With r²SCAN, we obtain for Sb3Cl14Br in I4/m, #87 (on the lattice of P3Cl14Br) a me* of 0.33 m_e.
Calculations on K6FeF12 in R-3 with r²SCAN+U yield a me* of 11.00 m_e.
Calculations on PAt3 in R-3, #148 (+1.5% biaxial strain in the (0001) plane, other dimensions held) with TASK yield a me* of 0.42 m_e.
With r²SCAN+D3(BJ), we obtain for a two-dimensional structure of Pd2GeO6 in C2/m, #12 (1 layer) a me* of 1.51 m_e.